Within r²SCAN+U+rVV10, triclinic LiVI4 (space group P-1) is found to have a heat of formation of -0.8 eV atom⁻¹. rhombohedral IrCo2CuAl4 (space group R-3m) was studied in r2SCAN, where its heat of formation equals -0.6 eV atom⁻¹. AgTiF6 (space group P-1) was studied in r²SCAN+U+rVV10, where its heat of formation equals -2.7 eV atom⁻¹. monoclinic Be2Si2Bi3Sb (space group C2) was studied in HSE06, where its heat of formation equals 0.2 eV atom⁻¹.